- orthorhombic BaIn2S2Te2 in Cccm, no. 66: r2SCAN+rVV10 mean electron effective mass 0.47 electron masses
- tetragonal Al4NiSi2Y2 in I4/mmm, no. 139, neutral Ni antisite on the Si site, 36-atom supercell: r2SCAN density of states within about 0.4 eV of the Fermi level 0.327 states/eV per atom
- Pb4SSe2Te in C2/m, +1.5% biaxial strain in the (001) plane: PBEsol (remark: doubtful) hole mass (harmonic mean over directions) 0.118 m_e
- Ti2RhCuAl2 in P-6m2: HSEsol+SOC computed band gap 0.0 eV
- tetragonal Cl3EuFr in P4/mbm, no. 127: r2SCAN+U mean spins with what they induce (Eu) 6.96 μB
- monoclinic S12Ta7 in C2/m, no. 12: r2SCAN+rVV10 states at the Fermi level per eV per atom of its element (Ta 5d) 0.78, states at the Fermi level per eV per atom of its element (S 3p) 0.12
- orthorhombic As2Hg in Pna2_1, no. 33: MACE-MPA-0 (machine-learned potential) volume 29 Å³ per atom
- Y2MgPd3Ge4 in P-4m2: r2SCAN nearest neighbours (Pd–Ge) 2.44 Å, nearest neighbours (Mg–Ge) 2.64 Å, nearest neighbours (Y–Ge) 3.09 Å
- cubic Al20ScV2 in Fd-3m, no. 227, dilute Fe dopant: r2SCAN (remark: it replaces Al) heat of solution at saturation 0.53 eV, change of volume -6.2 Å³ per solute atom, solute moment 2.2 μB
- orthorhombic Al5Cu3Y2 in Ibam, no. 72: r2SCAN wavelength (dip in reflectance) 630 nm, reflectance (dip in reflectance) 46 %
- La2TiTaO3N3 in Pc: r2SCAN with the gap of HSE06, with independent particles film's extinction coefficient k at 532 nm 0.00, film's refractive index n at 532 nm 3.03
- cubic AuNi4Ta in F-43m, no. 216: r2SCAN permittivity at 633 nm (ε1) -8.9, permittivity at 633 nm (ε2) 22
- Y2IrGa2 in C2/m: r2SCAN bulk modulus 94 GPa
- orthorhombic Au2Gd2In3IrY in Amm2, no. 38: r2SCAN states at the Fermi level per eV per atom of its element (Gd 5d) 0.68, states at the Fermi level per eV per atom of its element (Gd 4f) 0.038, states at the Fermi level per eV per atom of its element (Y 4d) 0.74, states at the Fermi level per eV per atom of its element (Ir 5d) 0.45, states at the Fermi level per eV per atom of its element (Au 5d) 0.059, states at the Fermi level per eV per atom of its element (In 5s) 0.025
- hexagonal CdS(10-10) on top of tetragonal LaOBr(001): r2SCAN+rVV10 with HSE06 band edges valence offset (film less substrate) 0.968 eV, conduction offset (film less substrate) -1.87 eV
- hexagonal Au2Ca6Rh in P-62m, no. 189: r2SCAN reflectance (450 nm) 55 %, reflectance (550 nm) 61 %, reflectance (633 nm) 62 %, reflectance (650 nm) 62 %
- rhombohedral CeCl6CsLi2 in R-3, no. 148: r2SCAN+U shifted to the HSE06 gap refractive index at 589 nm (across c) 1.54, refractive index at 589 nm (along c) 1.53
- Sn(100) on HfC(001) (rock salt structure): r2SCAN+rVV10 work of separation 1.34 J/m², work of adhesion (at most twice the metal's surface energy) 1.19 J/m², contact angle 0 degrees, spacing 2.52 Å
- tetragonal IrNb2V in P4_2/mmc, no. 131: r2SCAN interband ε2 (3 eV) 20, interband ε2 (5 eV) 13
- tetragonal AgCl6Pb2 in P4_2/mnm, no. 136: r2SCAN+rVV10 colour CIELAB (L*) 37, colour CIELAB (a*) -1, colour CIELAB (b*) -1, colour CIELAB (C*) 1
- tetragonal Ga4MnS8Zn in P-4, no. 81, 300 K: r2SCAN median free path (heat carriers) 140 nm, median speed (heat carriers) 2.7 km/s, median lifetime (heat carriers) 49 ps
- tetragonal CuNi2Ta in I4/mmm, no. 139, constrained to the HfNi2Cu lattice: r2SCAN density of states within about 0.2 eV of the Fermi level 0.832 states/eV per atom, mean Fermi velocity 1.668 10⁵ m/s, largest spin moment on one atom 0.000 μB, Drude plasma energy (mean over directions) 2.473 eV, Drude plasma energy (in the basal plane) 2.641 eV, Drude plasma energy (along c) 2.098 eV
- triclinic Co3Cu3O16Te2 in P1, no. 1: r2SCAN+U electron mass (at 22° from the normal to the bc plane) 9.5 m_e, electron mass (at 14° from [1−1−1]) 11 m_e, electron mass (at 18° from [01−1]) 30 m_e
- monoclinic C10H12N2O10S2Zn in P2_1/c, no. 14: r2SCAN+rVV10 nearest neighbours (Zn–O) 2.05 Å